Simulation summary

PBEsol predicts that Sc2MnAuC in P4/mmm (remark: not the ground state) has an elastic constant C12 of 4.34 GPa, an elastic constant C13 of 3.79 GPa, an elastic constant C33 of 223.4 GPa, an elastic constant C44 of 58.24 GPa, a Poisson's ratio (Hill average) of 0.150 and a longitudinal speed of sound in a polycrystal of 4.756 km/s.
r2SCAN+U predicts that CoSO4 in Pnma has a thermal expansion at 300 K (a) of 2.2 ppm/K, a thermal expansion at 300 K (b) of 26.0 ppm/K and a thermal expansion at 300 K (c) of 8.9 ppm/K.
HSE06 predicts that Cs3RhCl6 in #148 has an electron effective mass of 1.16 m_e.
HSE06 gives RuCo2Cu4Au2 in #71 a computed band gap of 0.00 eV.